DFT results

[DFT (PBEsol)] NaLa2NbO6 [R3, rhombohedral]: formation energy = -3.03 eV/atom
[HSE06 + spin-orbit coupling] Ca2NbO3N [Cmc21, orthorhombic], hole carriers: Seebeck coefficient at 900 K (doping 1e+18 per cm³) = 867 μV/K, Seebeck coefficient at 900 K (doping 1e+19 per cm³) = 669 μV/K, Seebeck coefficient at 900 K (doping 1e+20 per cm³) = 470 μV/K, Seebeck coefficient at 900 K (doping 1e+21 per cm³) = 271 μV/K
[MACE-MPA-0 (machine-learned potential)] Pd2PtNi9 [P4/mmm, tetragonal]: lowest optical phonon at the zone centre (negative if imaginary) = 86.63 cm⁻¹
[r2SCAN meta-GGA] zinc-blende GaAs [F-43m, cubic], nearest-neighbor B_Ga–Sn_Ga pair: binding energy (positive if they attract) (B_Ga(0) + Sn_Ga(+1) → B_Ga–Sn_Ga(+1)) = 0.04 eV